DFT results

| crystal | space group | functional | result |
|---|---|---|---|
| InGaN2 | P-4m2, No. 115 | GFN1-xTB (tight binding) | cell volume V 59.33 Å³; number of formula units Z 1; volume per atom 14.83 Å³ |
| BiGaTeO6 | P312 | PBE0 | cell volume V 115.2 Å³; number of atoms in the cell 9 |
| Zn2Hg3SeTe4 | C2, No. 5 | Stillinger-Weber (force field) | cell volume V 604.2 Å³; number of atoms in the cell 20 |
| Ca2SnO4 | Imma, No. 74 | DFT (r2SCAN) | cell volume V (Z = 4) 409.6 Å³; volume per atom 14.63 Å³ |
| Zn3CdO2S2 | C2, No. 5 | PET-OMAD-S+D3(BJ) (machine-learned potential) | cell volume V 252.5 Å³; number of atoms in the cell 16 |
| Er2HfS5 | Pbam, No. 55 | r2SCAN+rVV10 | cell volume V 322.7 Å³; number of atoms in the cell 16; volume per atom 20.17 Å³ |
| Ti3Zn2Si | P4/mmm, No. 123 | SevenNet-0 (machine-learned potential) | cell volume V (6 atoms) 88.60 Å³; volume per atom 14.77 Å³ |
| Zr3STe5 | P3m1 | SCAN+rVV10 | cell volume V 266.1 Å³; number of formula units Z 1; volume per atom 29.56 Å³ |
| PbFeO3 | Pm-3m | SevenNet-0 (machine-learned potential) | cell volume V 61.26 Å³; number of atoms in the cell 5 |
| RbSc7Ta2B16O2 | P2/m, No. 10 | r2SCAN+rVV10 | cell volume V 576.2 Å³; number of atoms in the cell 56 |
| Be2SSe | P-4m2 | SOGGA | cell volume V 61.54 Å³; number of formula units Z 1 |
| ordered Sn0.25Ge0.375Si0.375 | Pm, No. 6 | N12 | cell volume V 191.4 Å³; number of atoms in the cell 8; volume per atom 23.93 Å³ |